K3Mg2MnF9 (space group P-3m1) by r2SCAN+U shifted to the HSE06 gap -> long-wavelength refractive index 1.43, electronic dielectric constant 2.05, index of refraction at 589 nm 1.44, static electronic birefringence 0.000, refractive-index anisotropy at 589 nm 0.000, Vd 110